First-principles data

Sc2CoIn8 (P4/mmm, no. 123)
functional: r2SCAN
abs. cross section per particle volume (small sphere in water, 400–700 nm): 12 μm²/μm³
abs. cross section per particle volume (small sphere in water, 700–1350 nm): 3.6 μm²/μm³

Sc4Ni2CuAg (R-3m, no. 166)
functional: r2SCAN
ρλ along the worst axis: 9.41 ×10⁻¹⁶ Ω m²

U3F12·H2O (Cm)
functional: r2SCAN+U
occupation n_1s per H atom: 0.3
normalized first moment of the occupied H 1s projected density of states about the VBM: -7.96 eV
occupation n_2p per F atom: 5.4
normalized first moment of the occupied F 2p projected density of states about the VBM: -4.59 eV

Zn2SiTe4 (I-42m, no. 121)
functional: HSE06 + SOC
intrinsic carrier conc. (T = 900 K): 2.2e+15 cm⁻³